formula	symmetry	method	result
Ga7AlTeSe7	P3m1, no. 156	HSE12s	theoretical largest Eg near the Fermi energy 1.413 eV; theoretical energy of the lowest unoccupied state relative to the highest occupied state 1.413 eV
La3NiBSe7	P6_3, no. 173	r2SCAN meta-GGA	bulk modulus B0 60 GPa